With PBE+D3(BJ), we obtain for 3R-tantalum disulphide [R3m, No. 160] a unit cell volume (hexagonal axes) of 168.4 Å³ and a number of formula units Z of 3.
With HSE06, we obtain for TiNi4S4 [I-42m, No. 121] a cell volume (Z = 2) of 277.9 Å³.